Na₂AuBi (Cmcm) (temperature: 300) was studied in PET-OMAD, anharmonic (SCPH), static frequency at 300 K (on a structure that the potential relaxed and DFT didn't), where its static SCPH frequency of the lowest zone-center optical mode at 300 K using an MLIP equals 40 cm-1.